Simulation summary

| compound | symmetry | case | theory | remark | result |
|---|---|---|---|---|---|
| rhombohedral TiCr₃Te₈ | R3̄m | two-dimensional crystal, layer number N = 1 | r²SCAN+rVV10 | - | energy of cleavage 0.32 J m-2 |
| hexagonal Y₃Ag₃Au₂ | P6̄2m | - | DFT-r2SCAN | - | shear modulus 30.0 GPa; Young's modulus E 80.2 GPa; ν 0.34; D_calc 9.03 g/cm³; bulk modulus −V(∂P/∂V) 81.2 GPa; universal elastic anisotropy index 0.14 |
| monoclinic ordered MgTe₀.₅Se₀.₅ | Cm | N_Se, 2a site (0.18, 0, 0.05), most favorable growth conditions for the defect | r²SCAN+rVV10 with HSE06 band edges | further charges may be stable | defect formation energy ΔHD,q (q = 0, EF = EV) 2.14 eV; defect formation energy ΔHD,q (q = -1, EF = EV) 2.67 eV |
| Hg2Ge2P3As | C2 | - | DFT-HSE06 | - | me* 0.04 m₀ |
| rhombohedral Ni₂CrSnO₆ | R3 | - | r²SCAN+U | - | number of 3d electrons per nickel atom in filled states 8.1; EF-referenced center of mass of the occupied Ni 3d partial DOS -3.35 eV; number of 3d electrons per chromium atom in filled states 4.0; EF-referenced center of mass of the occupied Cr 3d partial DOS -2.63 eV; number of 5s electrons per tin atom in filled states 0.6; EF-referenced center of mass of the occupied Sn 5s partial DOS -7.37 eV |
| CuGaSe₂(101) [I4̄2d]/Ba₂ZnN₂(110) [I4/mmm] heterojunction | - | - | r²SCAN+rVV10 with HSE06 band edges | - | valence band discontinuity ΔEv (positive if higher in CuGaSe₂) 0.31 eV; conduction band discontinuity ΔEc (positive if higher in CuGaSe₂) 0.49 eV |
| Mg2CoV2O8 | Cmce | at 300 K | r²SCAN+U | - | frequency at 50% cumulative lattice thermal conductivity 78 cm^-1; frequency at 90% cumulative lattice thermal conductivity 199 cm^-1 |
| monoclinic Ba₂Cu₂S₃ | C2/m | - | HSE06 with spin–orbit coupling | - | thermopower S (undoped, best-conducting direction, 900 K) -167 μV K⁻¹; thermopower S at 900 K (undoped, direction of second-highest electrical conductivity) -927 μV K⁻¹; S (undoped, third-best conducting axis, 900 K) -437 μV K⁻¹ |
| monoclinic Rb₂KF₆ | Pm | - | DFT-r2SCAN | - | effective mass of holes along c* 2.9 m₀ |
| HfSiO₄/Sb₃Co interface | - | - | DFT-r2SCAN | a learned potential made the glass | vacuum work function of the electrode cleaved from the insulator 4.39 eV; work of separation with slabs frozen at the interface geometry 0.143 J m-2 |
| monoclinic Cr₂MoF₈ | C2/m | - | r²SCAN+U | - | main component Vzz of the EFG tensor at Cr -0.72 ×10²¹ V/m²; electric field gradient asymmetry η at the chromium nucleus 0.36; modulus of the chromium nuclear quadrupole coupling e²Qq/h 2.60 MHz; highest ν_NQR(Cr) 1.33 MHz; main component Vzz of the EFG tensor at Mo 3.22 ×10²¹ V/m²; electric field gradient asymmetry η at the molybdenum nucleus 0.66 |
| monoclinic Y₂Sc₂Se₃S | Pm | - | DFT-HSE06 | - | density of states within about 0.2 eV of the Fermi energy 0.117 states/eV per atom |
| tetragonal BaAuIn₂Si | I4mm | - | DFT-r2SCAN | - | bulk resistivity times mean free path along the axis where the product is largest 43.0 ×10⁻¹⁶ Ω m² |
| orthorhombic CaMgS₂ | Cmcm | - | DFT-PBEsol | - | me* 0.56 m₀ |
| monoclinic Y₂Ta₄In₃C₃ | C2/c | - | DFT-r2SCAN | - | calculated energy band gap 0.00 eV |
| rhombohedral Cs₂SnHgCl₆ | R3̄ | - | DFT-PBEsol | - | volume per atom 31.1 Å³/atom |